First-principles data

At the r²SCAN level, Cr<sub>4</sub>AlB<sub>5</sub> [Cmcm] shows a volume of 8.7 Å³/atom.

At the r²SCAN+rVV10 level, maslovite (BiPtTe) shows a density of 11.80 g/cm³, an energy above competing phases of -14 meV/atom, a cohesive energy of 4.09 eV/atom and a states at Fermi level of 0.46 per eV per atom. When BiPtTe (maslovite, Pa-3) is measured, the density is 11.81 g/cm³.

At the r²SCAN level, TlPdRhF6 [P312] shows a field gradient Vzz (Tl) of -7.54 ×10²¹ V/m², a field gradient's asymmetry (Tl) of 0.00, a field gradient Vzz (Rh) of -1.51 ×10²¹ V/m², a field gradient's asymmetry (Rh) of 0.00, a field gradient Vzz (F) of 12.0 ×10²¹ V/m² and a field gradient's asymmetry (F) of 0.98.

At the r²SCAN+U level, AgFe<sub>2</sub>Mo<sub>3</sub>O<sub>12</sub> [P-1] shows a shear modulus of 25.7 GPa, a Young's modulus of 65.9 GPa, a Poisson ratio of 0.28, a density of 4.52 g/cm³, a hydrostatic bulk modulus of 45.3 GPa and a universal anisotropy index of 1.8.